First-principles data

Q: What does DFT-r2SCAN give for GaPO2S2 (space group C2) (remark: signs depend on the cell's orientation)?
A: The second-harmonic coefficient (d23) is -4.47 pm/V, the second-harmonic coefficient (d16) is 3.93 pm/V, the second-harmonic coefficient (d14) is -2.64 pm/V and the second-harmonic coefficient (d22) is 0.88 pm/V.